First-principles data

## MgHgSe2 in #31
r2SCAN results
density ρ: 5.71 g cm⁻³
E_hull (compound itself excluded from the hull): 16 meV/atom
cohesive energy of the solid: 2.66 eV per atom

## Ta2Nb2Co4Si3Ge in #121
HSE06 results
density ρ: 8.948 g cm⁻³
⟨d_NN⟩: 2.405 Å
unit-cell edge length a: 5.587 Å
unit-cell edge length c: 11.18 Å
average nearest-neighbor distance around Si (CN = 4): 2.411 Å
average nearest-neighbor distance around Ge (CN = 4): 2.446 Å

## BiRuTaO7 in #2
r2SCAN+rVV10 results
density ρ: 7.94 g cm⁻³
E_hull (compound itself excluded from the hull): 98 meV/atom
cohesive energy of the solid: 5.52 eV per atom

## ThTa2 in #194
r2SCAN results
density ρ: 14.50 g cm⁻³
E_hull (compound itself excluded from the hull): 114 meV/atom
cohesive energy of the solid: 7.18 eV per atom
DOS at E_F: 0.89 per eV per atom